| compound | symmetry | method | result |
|---|---|---|---|
| Fe2SiO4 | Pnma | revPBE | volume of the unit cell (Z = 4) 316.4 Å³ |
| Li5AlF8 | P4332 | r2SCAN | volume of the conventional unit cell (Z = 4) 530.9 Å³ |
| stannite Cu2ZnSiTe4 | - | r2SCAN | unit cell volume 425.1 Å³; number of atoms in the cell 16 |
| Al2PSb | P-4m2 | revTPSS | conventional cell volume 98.79 Å³; number of formula units Z 1 |
| Ge2BiNbO6 | R3 | r2SCAN+rVV10 | unit cell volume (hexagonal axes) 472.3 Å³; number of atoms in the cell 30 |
| FeS | R-3m | PBEsol | conventional cell volume (hexagonal axes, Z = 3) 78.50 Å³ |
| InGa2AlS6 | Cm | MACE-MPA-0+D3(BJ) (machine-learned potential) | volume of the conventional unit cell 401.5 Å³; number of formula units Z 2; volume per atom 20.07 Å³ |
| lambda-MnO2 | - | PBEsol | volume of the unit cell 515.9 Å³; number of formula units Z 16 |
| portlandite Ca(OH)2 | - | r2SCAN | cell volume V 53.65 Å³; number of formula units Z 1 |
| CdHOBr | P6_3mc | PET-OMAD-S (machine-learned potential) | volume of the conventional unit cell (8 atoms) 127.7 Å³; volume per atom 15.96 Å³ |
| Mg2Sc2Te5 | P-1 | r2SCAN+rVV10 | cell volume (18 atoms) 511.4 Å³; volume per atom 28.41 Å³ |
| TaW | Cmmm | PBE | unit cell volume 68.18 Å³; number of atoms in the cell 4 |
| La2ScAlO6 | P-6m2 | HSE06 | unit cell volume (Z = 1) 174.9 Å³ |
| Ti2WIn | P4/mmm | HSE03+SOC | cell volume (4 atoms) 69.34 Å³ |
| IrNiCuAl | F-43m | r2SCAN+rVV10 | conventional cell volume 195.8 Å³; number of atoms in the cell 16; volume per atom 12.24 Å³ |
| TiAg | Pmma | EAM (force field) | cell volume V 70.95 Å³; number of formula units Z 2 |